Crystal, Symmetry, Theory, Unit cell volume (20 atoms) [Å³], Volume per atom [Å³]
Ta4Nb4MnFe, Cmmm, DFT (r2SCAN), 327.4, 16.37